Computed values

With MACE-MPA-0 (machine-learned potential), we obtain for Ba3HfPb2O9 (space group P4/mmm) a unit-cell volume (15 atoms) of 238.2 Å³.

Calculations on Sc2ZnAl3 (space group P63/mmc) with r2SCAN yield a unit-cell volume of 211.0 Å³ and a number of atoms in the cell of 12.

With SevenNet-l3i5 (machine-learned potential), we obtain for Pb3ZrTi2O9 (space group P4mm) a unit-cell volume of 217.5 Å³ and a number of atoms in the cell of 15.

With r2SCAN+rVV10, we obtain for Ba2(PO4)I (space group P21/c) a unit-cell volume of 701.8 Å³ and a number of formula units Z of 4.

With PBEsol, we obtain for alpha-CdSO4 a unit-cell volume of 147.2 Å³ and a number of formula units Z of 2.

Calculations on ScO(OH) (space group P63mc) with r2SCAN+rVV10 yield a unit-cell volume of 83.28 Å³ and a number of atoms in the cell of 8.

With M06-SX, we obtain for SnAs (space group P63/mmc) a unit-cell volume of 94.24 Å³ and a number of formula units Z of 2.

Calculations on SbS2 (space group Pa-3) with r2SCAN+D3(BJ) yield a unit-cell volume of 266.1 Å³, a number of formula units Z of 4 and a volume per atom of 22.17 Å³.